DFT results

When triclinic TeBr2 in P1, triclinic is calculated with r²SCAN+rVV10, the electron density-of-states effective mass is 2.1 m₀, the effective conduction band density of states (300 K) is 7.4e+19 per cm³, the spacing of the two lowest CBs is 0.12 eV, the mh* is 1.4 m₀, the hole DOS mass mdh is 2.2 m₀ and the effective valence band density of states (300 K) is 8.4e+19 per cm³.